Computed values

When LaSi6 [P4/nbm] is calculated with DFT-PBEsol, the cell volume V (Z = 2) is 246.6 Å³.
When GeS<sub>3</sub>Sc<sub>4</sub> [I4/mmm] is calculated with DFT (r2SCAN), the volume of the conventional unit cell (16 atoms) is 297.3 Å³.